Heusler AlHfPd2 (space group Fm-3m, cubic), temperature: 300 / self-consistent phonons (a learned potential corrected by PBEsol, on DFT's structure as the potential relaxed it when warm) / vibrational entropy at 300 K by SCPH in a potential corrected to PBEsol 155.6 J/(mol K)
α-GeTe (space group R3m), at 4.5 GPa / PBEsol / minimum optical phonon frequency ω_min at the Γ point (imaginary modes negative) 62.10 cm-1 / direction-averaged CLTE at 300 K 10.14 ppm/K / α_⊥c(300 K) 12.57 ppm/K / Grüneisen parameter at 300 K 1.231 / isobaric heat capacity at 300 K 49.10 J/(mol K) / entropy S at T = 298.15 K 84.24 J/(mol K) [measured: GeTe (R3m) at ambient pressure: linear thermal expansion coefficient = 23 10⁻⁶/K (298 K), heat capacity = 51.88 J/(mol K) (298 K), standard entropy = 89.2 J/(mol K) (298 K)]